Simulation summary

CdIn$_{2}$GeSbAs$_{3}$ (space group Cm) was studied in r2SCAN, where its cell volume (16 atoms) equals 454.7 Å³.

Mn$_{2}$FeB$_{2}$ (space group I$\bar{4}$m2) was studied in r2SCAN, where its cell volume equals 181.0 Å³, its number of atoms in the cell equals 20 and its volume per atom equals 9.050 Å³.